HfTi3C2 [P-3m1]; r2SCAN; average QTAIM charge of Hf: 0.84 e; average QTAIM charge of Ti: 1.15 e; average QTAIM charge of C: -2.15 e
AmHgFrSe$_3$ [Cmcm]; r2SCAN+rVV10; volume per atom: 32.4 A^3/atom
NiGeS$_3$ [C2/m]; r2SCAN+rVV10; calculated smallest valence-to-conduction band separation at the same k-point: 1.21 eV
rock-salt LiCl [Fm-3m]; r2SCAN; static dielectric constant: 12.3; vs expt.: static permittivity 11.05 (NaCl type)
Pt$_9$NiMg$_2$ [P4/mmm]; r2SCAN; minimum nickel–platinum bond distance d$_{min}$: 2.72 Å; shortest Pt–Pt distance: 2.72 Å; minimum magnesium–platinum bond distance d$_{min}$: 2.76 Å
SrTa$_2$O$_{11}$P$_2$ [R$\bar{3}$m], holes; HSE06+SOC; S (600 K, doping 1e+18 cm⁻³): 792 uV/K; S (600 K, doping 1e+19 cm⁻³): 593 uV/K; S (600 K, doping 1e+20 cm⁻³): 395 uV/K; S (600 K, doping 1e+21 cm⁻³): 194 uV/K
IrTi$_2$Te$_6$ [C2/m]; r2SCAN+rVV10; mean atoms-in-molecules (AIM) basin volume for Ti: 10.8 Å3; mean atoms-in-molecules (AIM) basin volume for Ir: 19.8 Å3; mean atoms-in-molecules (AIM) basin volume for Te: 33.8 Å3
inverse spinel MgGa2O4 [Imma], Zn on Ga's site, site 4e at 0 0.25 0.63; r2SCAN with HSE06 band edges (remark: further charges may be stable); no-phonon line energy for electron trapping by the defect in charge state 0: 3.02 eV; relaxation energy E$_{rel}$ (electron capture, initial charge 0): 1.15 eV; average phonon energy for electron capture in charge state 0: 60 meV; lower bound on the HR factor for electron capture at charge 0: 19.4; classical ΔE$_b$ for nonradiative electron capture at charge 0: 0.76 eV; peak emission energy E$_{em}$ for electron capture at charge 0 (if radiative): 1.87 eV
YAg5 [C2/m]; r2SCAN; CIELAB lightness: 82; CIE a*: 0.00; b*: 13; metric chroma C*$_{ab}$: 13
Li3Pd [Fm-3m]; r2SCAN; shortest Li–Li distance: 2.66 Å; minimum lithium–palladium bond distance d$_{min}$: 2.66 Å
anticotunnite Cs$_2$S, at 300 K; r2SCAN+rVV10; phonon frequency at which cumulative κ$_{lat}$ reaches 50% of the total: 25 cm^-1; phonon frequency at which cumulative κ$_{lat}$ reaches 90% of the total: 74 cm^-1
In2Ni2Te [P-6m2]; r2SCAN; bulk modulus K: 85 GPa
CuAuBa$_2$(010) [Amm2], 4.5 Å film; r2SCAN; surface energy: 0.51 J/m2
Zn$_2$Mg$_3$Sr$_2$ [C2/m]; r2SCAN; total e–ph coupling constant: 0.46; Σλ_ν/λ for the three lowest phonon branches (ν = 1–3): 29 %; T$_c$: 0.50 K; anisotropic T$_c$: 0.56 K; Tc (McMillan): 0.59 K; Allen-Dynes superconducting critical temperature: 0.60 K
GaNi$_2$Zr$_2$ [P4/mbm]; r2SCAN; shortest Ni–Ni distance: 2.47 Å; minimum zirconium–nickel bond distance d$_{min}$: 2.57 Å; minimum nickel–gallium bond distance d$_{min}$: 2.75 Å
ordered Mg$_{0.5}$Zn$_{0.5}$Se [Pnma]; r2SCAN+rVV10; n-type DOS effective mass: 0.22 m₀; effective density of states at the conduction band edge at 300 K: 2.6e+18 cm⁻³; energy offset of the second conduction band from the first: 0.56 eV; m$_h$*: 0.85 m₀; density of states effective mass of holes: 1.6 m₀; effective density of states for holes at T = 300 K: 5.1e+19 cm⁻³
YbMn6Ge6 [Amm2]; r2SCAN; average QTAIM charge of Yb: 1.38 e; average QTAIM charge of Mn: 0.40 e; average QTAIM charge of Ge: -0.63 e
stannite CdCu$_2$GeSe$_4$; r2SCAN; ΔE(VB1–VB2): 0.00 eV
In$_3$MgBa [I$\bar{4}$m2], +1.5% uniaxial strain along [100]; AM05; average DOS within approximately ±0.2 eV of the Fermi level: 0.335 states/eV per atom; strain energy: 1.148 meV/atom; longitudinal stress in uniaxial tension (+) or compression (−): 0.835 GPa
FeSi$_4$P$_4$ [P1], N incorporated on the P sublattice, site 1a at 0.76 0.64 0.56, in the growth that favours it most; r2SCAN with HSE06 band edges; formation energy at the VBM for charge state 0: 2.01 eV; formation energy at the VBM for charge state -1: 4.04 eV; formation energy at the VBM for charge state -2: 5.97 eV
ZnCd$_2$MgSe$_4$ [P3m1], Bi incorporated on the Se sublattice (next to 3 Mg and 1 Zn), 1 in 16; HLE17; maximum atom-resolved spin moment: 0.395 Bohr magnetons
Cs2SbBr6 [Fm-3m], (110) surface; r2SCAN; workfunction: 5.67 eV
MgPb$_5$Se$_3$Te$_3$ [P3m1]; MACE-MPA-0 (machine-learned potential); Hill-averaged shear modulus G$_H$: 19.87 GPa; isotropic Young's modulus in the Voigt–Reuss–Hill (VRH) scheme: 51.43 GPa; elastic stiffness constant C$_{11}$: 63.99 GPa; elastic stiffness constant C$_{12}$: 27.84 GPa; elastic stiffness constant C$_{13}$: 32.22 GPa; elastic stiffness constant C$_{33}$: 62.00 GPa
MnSiN$_2$ [Pna2$_1$], at 600 K; r2SCAN; a-axis lattice thermal conductivity: 17 W m⁻¹ K⁻¹; LTC along the b-axis: 16 W m⁻¹ K⁻¹; lattice thermal conductivity κ$_l$ in the c direction: 17 W m⁻¹ K⁻¹